r2SCAN+rVV10 predicts that a film of tungsten disilicide (110) on gallium(III) selenide (010) has a shortest interatomic distance across the interface of 2.48 angstrom and an interface dipole of -0.38 eV.
r2SCAN+rVV10 predicts that a film of TiIr3(110) on GST(0001) has a shortest interatomic distance across the interface of 2.64 angstrom and an interface dipole of 0.58 eV.
r2SCAN+rVV10 predicts that P63/mmc Zr(0001) on Pm-3m SrZrO3(100), fit 3 has a shortest interatomic distance across the interface of 2.10 angstrom and an interface dipole of 1.93 eV.
r2SCAN+rVV10 predicts that a film of AlGaAs2(001) [zincblende (100)] on barium stannate (100), lattice match 2 has a shortest interatomic distance across the interface of 1.84 angstrom.
r2SCAN+rVV10 gives a film of Ti2AlC(0001) on neodymium oxybromide (001) a shortest interatomic distance across the interface of 2.56 angstrom and an interface dipole of 1.22 eV.
r2SCAN+rVV10 gives a film of hexagonal carbon(0001) on distrontium silicide (001) a shortest interatomic distance across the interface of 2.96 angstrom and an interface dipole of 1.60 eV.
r2SCAN+rVV10 gives Pmmn CuTe(001) on F-43m InP(110) a shortest interatomic distance across the interface of 3.42 angstrom and an interface dipole of -0.293 eV.
r2SCAN+rVV10 predicts that a film of Ir3Si(101) on trigonal silica(10-10) has a shortest interatomic distance across the interface of 1.74 angstrom.
r2SCAN+rVV10 predicts that a film of zirconium monogermanide (110) on magnesium silicon arsenide (110) has a shortest interatomic distance across the interface of 2.44 angstrom and an interface dipole of -0.69 eV.
r2SCAN+rVV10 gives a film of Ti3AlC(100) on magnesium oxide (100), lattice match 2 a shortest interatomic distance across the interface of 2.02 angstrom and an interface dipole of 2.18 eV.
r2SCAN+rVV10 gives a film of indium(101) on calcium iodide (0001) a shortest interatomic distance across the interface of 3.78 angstrom and an interface dipole of 0.276 eV.
r2SCAN+rVV10 gives a film of cubic carbon(100) on calcium zirconate (010) a shortest interatomic distance across the interface of 1.29 angstrom.